DFT results

At the HSE level, BiSbS2O2 (#63) shows a volume of the conventional unit cell of 435.2 Å³, a number of formula units Z of 4 and a volume per atom of 18.13 Å³.
According to r2SCAN+rVV10, C12H12N4O4Zn (P-1) has a cell volume V of 651.4 Å³ and a number of atoms in the cell of 66.
At the PET-OMat-S (machine-learned potential) level, Au (Fm-3m) shows a conventional cell volume of 71.75 Å³ and a number of atoms in the cell of 4.
According to HSEsol, La3Cu3Bi4 (#220) has a unit cell volume of 986.8 Å³, a number of atoms in the cell of 40 and a volume per atom of 24.67 Å³.
At the r2SCANh level, Cu16ScIn7Al8Se16S16 (#1) shows a unit cell volume of 1363 Å³, a number of atoms in the cell of 64 and a volume per atom of 21.30 Å³.
At the optPBE-vdW level, AgCuMgSiSe4 (#82) shows a volume of the unit cell (Z = 2) of 391.4 Å³.
At the r²SCAN level, WMoB6 (#160) shows a conventional cell volume (hexagonal axes, 24 atoms) of 219.4 Å³.
According to Stillinger-Weber (force field), Cd3ZnSeTe3 (#25) has a unit cell volume of 247.1 Å³, a number of formula units Z of 1 and a volume per atom of 30.89 Å³.
At the HSE level, cuprite Cu2O shows a cell volume of 78.49 Å³, a number of atoms in the cell of 6 and a volume per atom of 13.08 Å³.
At the r²SCAN level, AlRhO3 (#194) shows a unit-cell volume of 98.80 Å³ and a number of formula units Z of 2.
At the r2SCANh level, half-Heusler ScRhTe shows a cell volume of 245.2 Å³ and a number of formula units Z of 4.
At the GGA-PBEsol level, fluorite-type SnO2 (Fm-3m) shows a unit cell volume (Z = 4) of 132.0 Å³.
According to optB86b-vdW+U, Mg2V2O7 (#12) has a cell volume V of 269.9 Å³, a number of formula units Z of 2 and a volume per atom of 12.27 Å³.
At the r²SCAN level, LaIr3Al5 (Pnma) shows a unit cell volume (Z = 4) of 607.0 Å³ and a volume per atom of 16.86 Å³.
At the GGA-PBEsol level, Li3NbS4 (#215) shows a cell volume of 217.9 Å³ and a number of formula units Z of 1.
According to OFR2, Sc4CP2 (#139) has a conventional cell volume of 245.6 Å³ and a number of atoms in the cell of 14.